Calculated properties

Crystal; Space group; Case; Method; Theoretical band-gap energy [eV]
InAl3AsSb3; Cm, #8; +1% isotropic strain within the (001) plane; HSE06; 0.99
MoAl; Cm; -; HISS; 0.00